crystal  symmetry  method  CIELAB lightness L*  color coordinate a*  CIELAB b* (+ yellow, − blue)  metric chroma C*ab
NaAmS2  R-3m  r2SCAN  56  -5  4  7
Mn₂FeB₂  P4/mbm, No. 127  r2SCAN  81  0.00  10  10
Ti₅MoIr₄  P4/mmm, No. 123  r2SCAN  78  0.00  2  2
GdFe₄Al₈  I4/mmm, No. 139  r2SCAN  75  3  1  3